First-principles data

1. IrCo$_{3}$Si$_{4}$ (space group R3, #146): MACE-MPA-0 (machine-learned potential) unit cell volume (hexagonal axes, Z = 3) 275.2 Å³, volume per atom 11.47 Å³
2. Nb$_{2}$Co$_{3}$Ge (space group P6$_{3}$/mmc, #194): MACE-MPA-0 (machine-learned potential) unit cell volume 157.7 Å³, number of formula units Z 2, volume per atom 13.14 Å³
3. Al4C2Sn (space group R3m): PET-MAD-S 1.6 (machine-learned potential) unit cell volume (hexagonal axes) 318.3 Å³, number of formula units Z 3
4. Al2SiO4(OH)2 (space group Pnma): AM05 unit cell volume (44 atoms) 360.4 Å³